First-principles data

hexagonal Cr5N6 [P63/mcm] was studied in DFT-r2SCAN, where its log moment slope with log volume equals 3.68 and its hydrostatic bulk modulus equals 252 GPa.
tetragonal HfNbC2 [P4/mmm] was studied in PET-OMAD-S (machine-learned potential), where its volume equals 11.6 Å³/atom.
tetragonal FeTiSbO6 [P42nm] (absolute temperature 300 K) was studied in r2SCAN+U, where its median free path (heat carriers) equals 52 nm, its median speed (heat carriers) equals 4.1 km/s and its median lifetime (heat carriers) equals 12 ps.
calcium hydride chloride (001)/copper gallium diselenide (110) was studied in r2SCAN+rVV10 with HSE06 band edges, where its valence offset (film less substrate) equals -1.75 eV and its conduction offset (film less substrate) equals 1.81 eV.
Within DFT-PBEsol, tetragonal Sc4Rh8Zn2CdGa [I4/mmm] is found to have a formation energy of -0.79 eV/atom.
a film of Mo3B2 (100) on yttrium oxyfluoride (01-12) was studied in r2SCAN+rVV10, where its shortest distance across equals 2.06 Å and its interface dipole equals 1.49 eV.
Hole-type charge carriers in cubic Ca6Si2NF [Fm-3m] was studied in HSE06+SOC, where its highest power factor over relaxation time (300 K) equals 12 ×10¹⁰ W/(m K² s), its highest power factor over relaxation time (600 K) equals 31 ×10¹⁰ W/(m K² s) and its highest power factor over relaxation time (900 K) equals 54 ×10¹⁰ W/(m K² s).
Within PBEsol+DMFT at 600 K with a fixed double counting, rhombohedral Cr3TeSe2 [R-3m] is found to have a magnetic ions' share of the states at the poorer edge of the gap by DMFT, taken as 0 if there is no gap or a wide band sets it of 0.00 % and a mean lasting moment of the Cr atoms by DMFT of 4.04 μB.
tetragonal La2CuAu3Ge4 [P-4m2] was studied in DFT-r2SCAN, where its states at Fermi level with spin-orbit coupling equals 0.33 per eV per atom.
Within DFT-r2SCAN, orthorhombic rubidium molybdenyl iodate (RbMoO3(IO3)) [Pna21] is found to have a shear modulus of 18.9 GPa, a Young's modulus of 48.2 GPa, a Poisson ratio of 0.27, a density of 4.55 g/cm³, a hydrostatic bulk modulus of 34.3 GPa and a universal anisotropy index of 0.80.
InCu [P63/mmc] was studied in DFT-PBEsol, where its lowest optical phonon at the zone centre (negative if imaginary) equals 105.1 cm⁻¹.
Within DFT-r2SCAN, Na6GaP3 [P-1] is found to have an electron density of states mass of 0.27 m_e, an effective density of conduction states at 300 K of 3.5e+18 per cm³, a distance to the next conduction band of 0.16 eV, a hole mass of 2.7 m_e, a hole density of states mass of 5.9 m_e and an effective density of valence states at 300 K of 3.6e+20 per cm³.